First-principles data

compound  space group  method  conventional cell volume [Å³]  number of formula units Z
Ge2HfSi2Ti  C2, monoclinic  PBE  194.9  2